Computed values

FeCoPt (P63/mmc, No. 194); r2SCAN meta-GGA; volume of the unit cell (Z = 2): 77.75 Å³
LiBaAgS2 (I-4m2, No. 119); r²SCAN+rVV10; volume of the unit cell: 213.0 Å³; number of formula units Z: 2; volume per atom: 21.30 Å³
KPdP (P213, No. 198); r2SCAN meta-GGA; volume of the unit cell: 273.7 Å³; number of formula units Z: 4
Ba2SrMg2 (Cmmm); r2SCAN meta-GGA; volume of the unit cell (Z = 2): 451.0 Å³; volume per atom: 45.10 Å³
PtTe (P42/mmc, No. 131); r2SCAN meta-GGA; volume of the unit cell (Z = 2): 106.2 Å³
LaCu (Cmcm, No. 63); r2SCAN meta-GGA; volume of the unit cell: 199.8 Å³; number of atoms in the cell: 8
Zr3PtNiAgAl3 (P-6, No. 174); MACE-MPA-0 (machine-learned potential); volume of the unit cell (Z = 1): 158.6 Å³
Y2IrSi2 (P4/mbm, No. 127); r²SCAN+SOC; volume of the unit cell: 188.9 Å³; number of formula units Z: 2